- Tl5Nb2S4Cl9 (Immm): HSE computed least direct gap 2.42 eV, computed band gap with spin-orbit coupling 2.40 eV, computed least direct gap with spin-orbit coupling 2.40 eV